Calculations on Al$_5$FePdSr (Imm2) with r2SCAN+rVV10 yield a volume of the unit cell (16 atoms) of 295.3 Å³.

With r2SCAN+rVV10, we obtain for HoLiS$_2$ (R-3m) a volume of the unit cell (hexagonal axes, Z = 3) of 237.6 Å³.

Calculations on niobium dioxide fluoride (NbO$_2$F) (P3m1) with r2SCAN meta-GGA yield a conventional cell volume (12 atoms) of 196.6 Å³.

Calculations on sodium beryllate (Na$_2$BeO$_2$) (Ibam) with HSE06 hybrid DFT yield a conventional cell volume (20 atoms) of 203.6 Å³.

With r2SCAN meta-GGA, we obtain for Mg$_2$TeS (I-42d) a unit cell volume of 442.9 Å³, a number of formula units Z of 4 and a volume per atom of 27.68 Å³.

With SevenNet-l3i5+D3(BJ) (machine-learned potential), we obtain for Al$_3$GaO$_6$ (R-3) a unit cell volume (hexagonal axes) of 534.5 Å³, a number of formula units Z of 6 and a volume per atom of 8.908 Å³.

Calculations on B4N2AsP (Pm) with optPBE-vdW yield a cell volume V (8 atoms) of 74.42 Å³.

With DFT (PBEsol), we obtain for Sn$_8$Ru (P-62m) a conventional cell volume of 223.2 Å³ and a number of atoms in the cell of 9.

With SevenNet-0+D3(BJ) (machine-learned potential), we obtain for Zr$_2$Er$_2$O$_7$ (C2/m) a unit cell volume (Z = 2) of 354.6 Å³.

Calculations on Ga$_2$La$_4$C (I4/mmm) with r2SCAN meta-GGA yield a cell volume V of 410.8 Å³, a number of atoms in the cell of 14 and a volume per atom of 29.34 Å³.

With r2SCAN meta-GGA, we obtain for AuCu3Li4 (P4/mmm) a cell volume V of 105.4 Å³ and a number of atoms in the cell of 8.

With r2SCAN meta-GGA, we obtain for GaBe$_2$CuS$_4$ (I-42m) a unit cell volume of 262.9 Å³ and a number of formula units Z of 2.